Calculations on an interstitial copper atom (Cuᵢ) in BaSr₂O₃ in P3̄m1, no. 164 with r2SCAN, against HSE06's band edges yield an energy separation between the deepest defect level and the nearest band edge of 1.48 eV. With r2SCAN+rVV10, against HSE06's band edges, we obtain for an interstitial hydrogen atom (Hᵢ) in Sr₃Al₂P₄ in C2/c, no. 15 an energy separation between the deepest defect level and the nearest band edge of 0.83 eV, a donor energy level below the bottom of the conduction band of 1.13 eV, a defect acceptor level above the valence band edge of 0.83 eV and a defect formation energy of interstitial hydrogen in the +1 charge state for E_F at the top of the valence band of 0.36 eV. Calculations on an interstitial hydrogen atom (Hᵢ) in Mg₂CdSe₃ in Cc, no. 9 with r2SCAN+rVV10, against HSE06's band edges yield an energy separation between the deepest defect level and the nearest band edge of 1.09 eV, a donor energy level below the bottom of the conduction band of 1.09 eV, a defect acceptor level above the valence band edge of 1.79 eV and a defect formation energy of interstitial hydrogen in the +1 charge state for E_F at the top of the valence band of 0.32 eV. With r2SCAN+rVV10, against HSE06's band edges, we obtain for interstitial H in Li7Ag2As3 in P63cm an energy separation between the deepest defect level and the nearest band edge of 0.07 eV, a donor energy level below the bottom of the conduction band of 0.19 eV, a defect acceptor level above the valence band edge of 0.07 eV and a defect formation energy of interstitial hydrogen in the +1 charge state for E_F at the top of the valence band of 1.35 eV. Calculations on an interstitial hydrogen atom (Hᵢ) in In₇Te₁₀ in R32, no. 155 with r2SCAN+rVV10, against HSE06's band edges yield an energy separation between the deepest defect level and the nearest band edge of 0.44 eV, a donor energy level below the bottom of the conduction band of 0.44 eV, a defect acceptor level above the valence band edge of 1.28 eV and a defect formation energy of interstitial hydrogen in the +1 charge state for E_F at the top of the valence band of 0.44 eV. With r2SCAN, against HSE06's band edges, we obtain for lithium on the magnesium site (Li_Mg) in rock salt magnesium monosulfide an energy separation between the deepest defect level and the nearest band edge of 0.38 eV and a defect acceptor level above the valence band edge of 0.38 eV. Calculations on Ge on P's site in Sr3P2 in C2/m with r2SCAN+rVV10, against HSE06's band edges yield an energy separation between the deepest defect level and the nearest band edge of 0.99 eV, a Ge donor ionization energy of 1.71 eV and a Ge acceptor level above the valence band maximum of 1.26 eV. Calculations on copper on the zinc site (Cu_Zn) in ZnInAsSe in R3m, no. 160 with r2SCAN+rVV10, against HSE06's band edges yield an energy separation between the deepest defect level and the nearest band edge of 0.30 eV and a copper acceptor ionization energy of 0.30 eV.